Calculated properties

r2SCAN predicts that InMnNiRh [F-43m] has a C11 of 207 GPa, a C12 of 134 GPa and a C44 of 95.4 GPa.
r2SCAN gives BGaRu2 [Cmcm] a C11 of 422 GPa, a C12 of 185 GPa, a C13 of 164 GPa, a C22 of 406 GPa, a C23 of 187 GPa and a C33 of 479 GPa.